Computed values

Formula  Symmetry  Case  Method  Remark  Result  lab value
LiGaSe2  Pna21  -  DFT-r2SCAN  -  spontaneous polarization P_s 55.3 μC/cm2; switching energy barrier ΔE (upper limit) 151 meV/atom; potential-well depth of the polar phase (upper limit) 151 meV/atom; ideal polarisation reversal field (upper limit) 39.4 MV/cm; excess energy of the non-polar reference phase over the polar crystal 151 meV/atom  -
MnFe5GeGa  Amm2  +0.5% uniaxial strain along [010]  DFT-HSE06  -  density of states within about 0.2 eV of the Fermi energy 0.316 states/eV per atom; spin polarisation near the Fermi level -16.78 %; largest on-site spin moment 3.999 μB  -
Sc2Zr4Ti  R3m  -  DFT-r2SCAN  -  net magnetization 0.06 μ_B/atom  -
CaNiF6  R-3  at 300 K  r2SCAN+U  -  a-axis lattice thermal conductivity 1.3 W/m·K; lattice thermal conductivity along [010] 1.3 W/m·K; κ_L along c 1.6 W/m·K  -
Cs2PdAs2  Cmcm  -  r2SCAN + SOC  The undoped crystal's own electrons and holes change the coefficient by 10 μV/K or more up to 10¹⁹ per cm³ at 900 K, and the second set's often at heavier doping and lower temperature too. Those values hang on the gap, and on giving electrons and holes the same relaxation time. r2SCAN usually makes a gap too narrow. HSE06 gives these bands a gap of 1.40 eV  intrinsic Seebeck coefficient at 600 K -237 μV/K; intrinsic Seebeck coefficient at 900 K -200 μV/K  -
cubic LiI(100)/cubic NaBr(100) heterostructure  -  -  r2SCAN+rVV10 with HSE06 band edges  -  valence-band edge of LiI above that of NaBr 1.32 eV; conduction-band edge of LiI above that of NaBr 0.945 eV  -
cubic Sc2O3(110)/cubic BeS(110) heterostructure  -  -  r2SCAN+rVV10 with HSE06 band edges  -  valence-band edge of Sc2O3 above that of BeS -2.09 eV; conduction-band edge of Sc2O3 above that of BeS -0.48 eV  -
WPtCu  P4/nmm  -  r2SCAN-L  -  formation enthalpy -0.13 eV/atom  -
TaWSe4  Pm  -  DFT-HSE06  -  max abs(m) in W atomic spheres 0.28 μB  -
corundum-type titanium(III) oxide (01-12) surface  -  -  DFT-PBEsol  -  electron work function 3.08 eV  Ti2O3 (R-3c): work function = 3.9 eV (single crystal, (10-12) face, UHV cleaved)
LiCrV(P2O7)2  P1  -  r2SCAN+U  -  average volume per atom 12.0 Å³ per atom  -
bixbyite yttrium oxide  -  O-vacancy-assisted migration of O-site N, +1 charge state  CCSD(T) embedded in RPA+  this method missed its lab check  migration energy barrier for 3D percolation 1.58 eV  -
cubic MgSe2(100) on top of cubic CaS(100)  -  -  r2SCAN+rVV10  -  work of interfacial separation 0.362 J m-2; shortest nearest-neighbor distance across the interface 2.89 Å; dipole-induced potential shift at the interface 0.562 eV  -
Ti2Pd3Pt3  P6_3/mmc  -  DFT-r2SCAN  -  bulk modulus B 229 GPa  -
PaCuGe  P-6m2  -  DFT-r2SCAN  -  CIELAB lightness L* 76; a* (CIELAB colour) 6; b* (CIELAB color) 5; CIELAB chroma C* 8  -
Er2Co3Ge5  C2/c  -  DFT-r2SCAN  -  distance between the nearest cobalt and germanium atoms 2.28 Å; distance between the nearest erbium and germanium atoms 2.86 Å  -